First-principles data

When ZrRuAl2 [F-43m] is calculated with SCAN, the cell volume (Z = 4) is 253.0 Å³. When Ta2WTiSi4 [Pmm2] is calculated with PET-OMAD-S (machine-learned potential), the unit-cell volume is 120.3 Å³ and the number of formula units Z is 1. When SrPb3Te4 [Cmmm] is calculated with PBEsol, the unit-cell volume (Z = 2) is 548.1 Å³. When RbKS [F-43m] is calculated with PBEsol, the unit cell volume is 426.0 Å³ and the number of atoms in the cell is 12. We ran r²SCAN on Y4Sb3Se [Cmmm] and found that its unit-cell volume is 455.4 Å³, its number of formula units Z is 2 and its volume per atom is 28.46 Å³. When Rb3SnS3 [C2/m] is calculated with r2SCAN+rVV10, the conventional cell volume is 922.9 Å³ and the number of formula units Z is 4. When LiCdIn2Cl5 [Cmc2_1] is calculated with r2SCAN+rVV10, the unit cell volume is 923.0 Å³ and the number of atoms in the cell is 36. When Ga3AlP3As [Pm] is calculated with rMS-RPBEl, the cell volume (8 atoms) is 171.1 Å³ and the volume per atom is 21.39 Å³. We ran MACE-MPA-0 (machine-learned potential) on InAl2N2Sb [Imm2] and found that its unit-cell volume is 208.6 Å³ and its number of atoms in the cell is 12. When RbCuO [Cmcm] is calculated with r2SCAN+rVV10, the unit cell volume (Z = 4) is 274.4 Å³. When NaBaZrBiO6 [F-43m] is calculated with PET-MAD-S 1.6+D3(BJ) (machine-learned potential), the unit cell volume is 574.6 Å³, the number of formula units Z is 4 and the volume per atom is 14.37 Å³. When TeSeO6 [R-3] is calculated with r2SCAN+rVV10, the cell volume (hexagonal axes, 24 atoms) is 247.2 Å³. When CaInI3 [Cmcm] is calculated with r2SCAN+rVV10, the cell volume V is 775.0 Å³ and the number of formula units Z is 4. We ran LDA on InAlO3 [R3c] and found that its unit cell volume (hexagonal axes, 30 atoms) is 298.9 Å³. When ordered Ba0.5Sr0.5O2 [Cmmm] is calculated with PBEsol, the unit cell volume is 179.1 Å³, the number of atoms in the cell is 12 and the volume per atom is 14.92 Å³. We ran r2SCAN+rVV10 on Sc2SbTe5 [P2/m] and found that its unit cell volume is 2578 Å³, its number of atoms in the cell is 80 and its volume per atom is 32.23 Å³.